At the r²SCAN with HSE06's shift level, a-Ga-In-O (cation ratio Ga:In = 64:36) (remark: a learned potential made the glass) shows a refractive index at a wavelength of 633 nm of 1.970. At the r²SCAN with HSE06's shift level, amorphous tin zinc oxide (Sn0.57Zn0.43O1.57) (remark: a learned potential made the glass) shows a refractive index at a wavelength of 633 nm of 2.084. At the r²SCAN with HSE06's shift level, amorphous Si74H26 at 1.986 g/cm³ (remark: a learned potential made the glass; this method failed a lab check: refractive index) shows a refractive index at a wavelength of 633 nm of 3.625. According to r²SCAN with HSE06's shift, amorphous tin zinc oxide (Sn0.51Zn0.49O1.51) (remark: a learned potential made the glass) has a refractive index at a wavelength of 633 nm of 2.060. According to r²SCAN with HSE06's shift, a-Zn0.57In0.29Sn0.09Ga0.05Ox (remark: a learned potential made the glass) has a refractive index at a wavelength of 633 nm of 2.123. At the r²SCAN with HSE06's shift level, a-In0.56Sn0.36Ge0.08Ox (remark: a learned potential made the glass) shows a refractive index at a wavelength of 633 nm of 2.091.